Simulation summary

Task: estimate the r2SCAN meta-GGA result for the a-Al$_2$O$_3$/crystalline Ta$_3$Lu interface, with 7 O/nm² at the interface (remark: a learned potential made the glass; this method failed its lab check).
Answer: effective work function 3.765 eV

Task: estimate the r2SCAN meta-GGA result for CaInGaO$_4$ [Cmcm].
Answer: electron Frohlich coupling 1.72, electron polaron binding 91 meV, electron polaron mass 0.41 m_e, hole Frohlich coupling 5.39, hole polaron binding 322 meV and mean longitudinal polar phonon 52 meV

Q: What does r²SCAN+D4 give for CsCaP [P4/nmm] (+1% biaxial strain in the (001) plane)?
A: The lowest optical phonon at the zone centre (negative if imaginary) is 49.11 cm⁻¹, the mean electronic relative permittivity is 5.269, the long-wavelength refractive index (mean over directions) is 2.296 and the birefringence (extraordinary less ordinary index) is -0.054.

Task: estimate the r²SCAN (on a learned potential's structures, which DFT didn't relax again where its forces were small, with any size correction from that potential's own relaxations) result for α-B2O3 [P3121] (ion: H, by: interstitial, directions: 3).
Answer: migration barrier for interstitial H in all three directions 0.55 eV

Q: What does r²SCAN+rVV10 give for C$_{14}$H$_{14}$F$_2$N$_2$NiO$_{10}$S$_2$ [P$\bar{1}$]?
A: The elastic constant (C24) is 0.9 GPa, the elastic constant (C25) is -0.1 GPa, the elastic constant (C26) is -0.5 GPa, the elastic constant (C34) is 2.4 GPa, the elastic constant (C35) is 1.1 GPa and the elastic constant (C36) is -3.1 GPa.

Task: estimate the r2SCAN meta-GGA result for substitutional La on the Al site (La$_\text{Al}$) in amorphous AlO (atomic ratio Al:O = 40:60) (mean over sites) (remark: the same calculation in HSE06 failed its lab check; a learned potential made the glass).
Answer: transition level above valence band (+1/0) -0.17 eV and transition level above valence band (0/-1) 4.62 eV

Task: estimate the r2SCAN meta-GGA result for TaPd$_9$Zn$_2$ [P4/mmm].
Answer: formation energy -0.42 eV per atom

Task: estimate the HSE06 hybrid DFT result for ErOI [P4/ncc] (remark: 4f levels left out).
Answer: theoretical least direct gap 4.47 eV

Q: What does HSE06 hybrid DFT give for BaNd$_2$MnS$_5$ [I4/mcm] (remark: 4f levels left out)?
A: The theoretical band gap is 2.09 eV.

Task: estimate the r2SCAN meta-GGA result for Sr$_3$Mg$_7$Ga$_4$ [C2/m].
Answer: permittivity at 633 nm (ε1) -6.5 and permittivity at 633 nm (ε2) 16

Q: What does r2SCAN meta-GGA give for Y2Pd3Pt3 [Pmmm]?
A: The states at the Fermi level per eV per atom of its element (Y 4d) is 0.33, the states at the Fermi level per eV per atom of its element (Pd 4d) is 0.40 and the states at the Fermi level per eV per atom of its element (Pt 5d) is 0.56.

Q: What does r²SCAN + spin-orbit coupling give for electrons in Sr3P4O13 [P-1]?
A: The highest power factor over relaxation time (300 K) is 2.9 ×10¹⁰ W/(m K² s), the highest power factor over relaxation time (600 K) is 8.1 ×10¹⁰ W/(m K² s) and the highest power factor over relaxation time (900 K) is 14 ×10¹⁰ W/(m K² s).

Task: estimate the r2SCAN meta-GGA result for Y$_6$RhO$_{12}$ [R$\bar{3}$].
Answer: energy above hull 30 meV/atom, cohesive energy 6.57 eV/atom and density 5.39 g/cm³

Q: What does r2SCAN meta-GGA give for a (0001)-oriented surface of Re$_7$B$_3$ [P6$_3$mc] (remark: on the Re side of (0001), nearest to Re)?
A: The energy of CH4's fragments side by side in r2SCAN is -1.33 eV.

Q: What does r²SCAN+U give for GaV$_2$O$_4$ [I4$_1$/amd]?
A: The density is 5.32 g/cm³ and the energy above competing phases is -45 meV/atom.

Task: estimate the r²SCAN+D3(BJ) result for GeBr3 [R-3].
Answer: volume 34.8 Å³ per atom

Task: estimate the r²SCAN+rVV10 with HSE06 band edges result for a La$_2$Pd$_2$O$_5$ (111) (P4$_2$/m)/SiO$_2$ (100) (I$\bar{4}$2d) junction.
Answer: valence offset (film less substrate) 2.72 eV and conduction offset (film less substrate) -2.25 eV

Task: estimate the r2SCAN meta-GGA result for TlGaF$_4$ [C2/c].
Answer: energy above hull 0.0 meV/atom, cohesive energy 4.04 eV/atom, density 6.70 g/cm³ and formation energy with spin-orbit coupling -2.603 eV/atom

Task: estimate the DFT (PBEsol) result for AlB2-type ZrB$_2$ (+4.5% shear strain between [0001] and [1-100]).
Answer: lowest optical phonon at the zone centre (negative if imaginary) 424.1 cm⁻¹, electron-phonon coupling constant λ 0.116 and electrons' mean free path at 300 K 49.12 nm

Task: estimate the r²SCAN+U result for Tl2Co3RuF12 [C2/m, #12].
Answer: magnetic moment 0.06 μB per atom

Q: What does r2SCAN meta-GGA give for ScPd3In2 [P-3m1]?
A: The elastic constant (C11) is 201 GPa, the elastic constant (C12) is 108 GPa, the elastic constant (C13) is 88.3 GPa, the elastic constant (C33) is 220 GPa, the elastic constant (C44) is 31.5 GPa and the elastic constant (C14) is 21.5 GPa.

Q: What does r²SCAN with HSE06's shift give for amorphous SbSe (atomic ratio Sb:Se = 40:60) (remark: a learned potential made the glass)?
A: The refractive index at 1550 nm is 3.295.

Q: What does rSCAN give for Y2Ga4ScAlN8 [Amm2] (remark: doubtful)?
A: The hole mass (harmonic mean over directions) is 2.119 m_e.

Task: estimate the PET-OMAD-S (machine-learned potential) result for the (010) surface of Sc3Cu [Immm] (7.1 Å film).
Answer: surface energy 1.08 J/m²